1. Ca4(CN2)N2 in Pnma, Na on Ca's site, site 4c at 0.38 0.25 0.88: r²SCAN with HSE06 band edges (remark: further charges may be stable) ε(0/−1) − Ev 0.83 eV, Ec − ε(0/−1) 1.96 eV
2. α-quartz SiO2, Cu interstitial paired with S replacing O: r2SCAN (remark: the host may rearrange around S_O–Cu_i(-1)) ε(+1/−1) − Ev 4.86 eV
3. ordered In1.5Al0.5O3 in No. 148, H interstitial: HSE06 ε(+1/0) − Ev 3.31 eV, Ec − ε(+1/0) 0.03 eV
4. monoclinic HfO2 in P21/c, La on Hf's site next to La on Hf's site: HSE06 (remark: the host may rearrange around La_Hf–La_Hf(+1); a lower state of La_Hf–La_Hf(+1) may be missing; the host may rearrange around La_Hf–La_Hf(0)) ε(+1/0) − Ev 0.40 eV, Ec − ε(+1/0) 5.29 eV
5. As2Se3 in No. 12, Se antisite on the As site, 4i position, fractional coordinates 0.12, 0, 0.43: r²SCAN+rVV10 with HSE06 band edges ε(+1/0) − Ev 0.40 eV, Ec − ε(+1/0) 0.66 eV, ε(0/−1) − Ev 0.69 eV, Ec − ε(0/−1) 0.37 eV
6. NH4CsF2 in No. 62, interstitial H: HSE06 ε(+1/−1) − Ev 5.50 eV, Ec − ε(+1/−1) 2.22 eV
7. NaVO2F2 in No. 4, O vacancy, 2a (0.22, 0.04, 0.56): DD-RSH-CAM (remark: further charges may be stable) ε(+2/+1) − Ev 3.07 eV, Ec − ε(+2/+1) 3.15 eV
8. lanthanum selenide LaSe2 in No. 14, F replacing Se, on the 4e position, fractional coordinates 0.5, 0.68, 0.38: r²SCAN+rVV10 with HSE06 band edges (remark: further charges may be stable) ε(+1/−1) − Ev 0.12 eV, Ec − ε(+1/−1) 0.55 eV
9. LaPdSbO6 in No. 149, Sb antisite on the Pd site: r²SCAN with HSE06 band edges (remark: further charges may be stable) ε(+1/0) − Ev 2.52 eV, Ec − ε(+1/0) 1.03 eV
10. corundum (Al2O3), F replacing O paired with C replacing Al: PBE0 (remark: C_Al–F_O can rearrange into a lower defect) ε(+3/+2) − Ev 0.61 eV, ε(+2/+1) − Ev 4.77 eV, ε(+1/0) − Ev 5.12 eV
11. CsTeSe3 in No. 14, F replacing Se, on the 4e position, fractional coordinates 0.12, 0.6, 0.47: r²SCAN+rVV10 with HSE06 band edges (remark: further charges may be stable) ε(0/−1) − Ev 0.56 eV, Ec − ε(0/−1) 0.75 eV
12. beta-Ga2O3 in No. 12, interstitial O paired with Si replacing Ga: PBE0 ε(+1/−1) − Ev 3.23 eV
13. barium lanthanum silver sulfide Ba2LaAg5S6 in No. 12, K replacing Ba: r²SCAN with HSE06 band edges ε(0/−1) − Ev 0.06 eV, Ec − ε(0/−1) 2.19 eV
14. LaYZn2As2O2 in No. 99, Se replacing As, 1a (0, 0, 0.46): DD-RSH-CAM (remark: further charges may be stable) ε(+1/−1) − Ev 1.76 eV, Ec − ε(+1/−1) 0.03 eV
15. beta-AlF3, F vacancy, Wyckoff position 8g (0.22, 0.73, 0.25): r²SCAN with HSE06 band edges ε(+1/0) − Ev 7.23 eV, Ec − ε(+1/0) 3.02 eV, ε(0/−1) − Ev 7.89 eV, Ec − ε(0/−1) 2.36 eV
16. BeCN2 in No. 122, interstitial N: HSE06 ε(+1/0) − Ev 1.64 eV, Ec − ε(+1/0) 4.16 eV, ε(0/−1) − Ev 1.98 eV, Ec − ε(0/−1) 3.83 eV, ε(−1/−2) − Ev 4.33 eV, Ec − ε(−1/−2) 1.48 eV